Calculated properties

CrK2Te3O12 [C2/m] by r2SCAN => V/N 14.0 Å^3/atom
Ru5MnV4 [P4/mmm] by r2SCAN => V/N 13.5 Å^3/atom